Zn2STe in R3m / MACE-MPA-0+D3(BJ) (machine-learned potential) / conventional cell volume (hexagonal axes) 283.3 Å³ / number of formula units Z 3 / volume per atom 23.61 Å³
CaMg2Co in Cmcm / DFT (PBEsol) / conventional cell volume 334.9 Å³ / number of atoms in the cell 16
SiO2 in C222_1 / MACE-MPA-0 (machine-learned potential) / conventional cell volume (24 atoms) 379.3 Å³
Mg2HgZn2Te5 in R3m / r²SCAN+D3(BJ)+SOC / conventional cell volume (hexagonal axes, 30 atoms) 939.6 Å³
cubic TiS2 in Fd-3m / DFT (LDA) / conventional cell volume 859.3 Å³ / number of formula units Z 16
Ba4Au2O7 in P2_1/c / r²SCAN+U / conventional cell volume (Z = 2) 456.0 Å³ / volume per atom 17.54 Å³
Cs2TaOBr5 in I4mm / DFT (PBEsol) / conventional cell volume (Z = 2) 597.4 Å³
Ca3Hg2 in P4/mbm / r²SCAN+rVV10 / conventional cell volume 296.1 Å³ / number of formula units Z 2
Cd3Mg3S2Se4 in P-3m1 / DFT (r2SCAN) / conventional cell volume 250.1 Å³ / number of formula units Z 1
SiSbTe3 in R-3 / rev-vdW-DF2 / conventional cell volume (hexagonal axes) 964.3 Å³ / number of formula units Z 6
SnF2 in Fm-3m / DFT (LDA) / conventional cell volume (12 atoms) 185.4 Å³
RhPd4Ga2Al4 in P-3m1 / DFT (r2SCAN) / conventional cell volume (11 atoms) 163.9 Å³ / volume per atom 14.90 Å³